DFT results

1. TaMo3N4 (P-3m1): HSE cell volume 79.79 Å³, number of formula units Z 1